When Mg6Ga3Si2Ge (C2) is calculated with HISS, the unit cell volume is 466.1 Å³ and the number of formula units Z is 2. We ran MACE-MPA-0 (machine-learned potential) on Co6BSnPb (F-43m) and found that its unit cell volume (Z = 4) is 448.9 Å³.